Computed values

- Sr2RhGa3 intermetallic [P6_3/mmc]: r2SCAN cell volume per atom 21.4 Å^3/atom
- Mn3Ni intermetallic [P-6m2]: PBEsol+DMFT maximum long-time d-shell magnetic moment in the paramagnetic phase 0.691 μ_B, max. d-shell μ_inst 2.166 μ_B, ratio of the quasiparticle effective mass to the band mass 1.716